Simulation summary

K2Ag2SeTe (P4mm) by PET-OMat-S (machine-learned potential) → conventional cell volume 174.5 Å³, number of atoms in the cell 6
L12 LuGa3 by r²SCAN → volume of the conventional unit cell (4 atoms) 72.16 Å³, volume per atom 18.04 Å³
Bi2TeSe2 (R3m) by r2SCAN+rVV10 → unit cell volume (hexagonal axes) 464.4 Å³, number of formula units Z 3
La2MgTiO6 (P21/c) by r2SCANh → cell volume V 242.6 Å³, number of atoms in the cell 20
NaInSe2 (I4/mcm, #140) by DFT-LDA → unit cell volume (16 atoms) 376.3 Å³
Ta2TiB6 (R-3m, #166) by GGA-PBEsol → cell volume (hexagonal axes, Z = 3) 238.0 Å³
Sr2Cu2MgO2S2 (I4/mmm, #139) by GGA-PBEsol → unit cell volume 273.2 Å³, number of formula units Z 2
Au3CdSn (P3m1, #156) by SevenNet-0 (machine-learned potential) → cell volume (5 atoms) 111.5 Å³